First-principles data

Calculations on TlCuZrS3 (#63) (temperature: 300 K) with DFT (r2SCAN) yield a lattice thermal conductivity (a) of 2.5 W/(m K), a lattice thermal conductivity (b) of 0.44 W/(m K) and a lattice thermal conductivity (c) of 2.0 W/(m K).
With vdW-DF-cx, we obtain for GeTe (#166) a density of 6.07 g/cm³ and a states at Fermi level of 0.061 per eV per atom. Experiment gives GeTe (R3m) a density of 6.19 g/cm³ (298 K).
With hybrid DFT (HSE06), we obtain for MgHgTe2 (#39) a density of 5.775 g/cm³, a mean distance to the nearest neighbour of 2.807 Å, a lattice constant a of 9.184 Å, a lattice constant b of 9.211 Å and a lattice constant c of 13.05 Å.
Calculations on FeCo4Ni3 (Pmm2) with DFT-PBEsol yield a bulk modulus of 233 GPa.
Calculations on the (331) surface of nantokite (CuCl) with DFT (r2SCAN) (remark: perhaps lowered by a distortion) yield a surface energy of 0.1 J/m².
Calculations on CrMn5Fe2 (#139) with DFT (r2SCAN) yield a colour CIELAB (L*) of 82, a colour CIELAB (a*) of 1, a colour CIELAB (b*) of 7 and a colour CIELAB (C*) of 7.
Calculations on Tm2Al3Si2 (#12) with DFT (r2SCAN) yield a field gradient Vzz (Si) of 1.95 ×10²¹ V/m² and a field gradient's asymmetry (Si) of 0.58.
With r²SCAN+rVV10, we obtain for amorphous Si0.53Al0.4Zr0.07O1.8 (remark: a learned potential made the glass) a density of 2.71 g/cm³.
With DFT (r2SCAN), we obtain for Mg5Pd4Sn (P4/mmm) a states at the Fermi level of 0.33 per eV per atom.
Calculations on ZnAl2SnO6 (#146) (ordered R3 structure with 23% unlike-atom pairs) with hybrid DFT (HSE06) yield a density of 5.617 g/cm³, a mean distance to the nearest neighbour of 1.928 Å, a lattice constant a of 5.040 Å and a lattice constant c of 26.93 Å.
With DFT (r2SCAN), we obtain for CsMnRu2O8 (#2) a theoretical least direct gap of 0.54 eV.
With DFT (r2SCAN), we obtain for BaIrIn (#12) an elastic constant (C11) of 60.7 GPa, an elastic constant (C12) of 34.6 GPa, an elastic constant (C13) of 20.6 GPa, an elastic constant (C22) of 120 GPa, an elastic constant (C23) of 26.1 GPa and an elastic constant (C33) of 66.9 GPa.